Q: What does r2SCAN meta-GGA give for Be1 Cd3 S1 Se3 in No. 156 (remark: without LO-TO splitting)?
A: The ω_max(Γ) is 538 cm-1.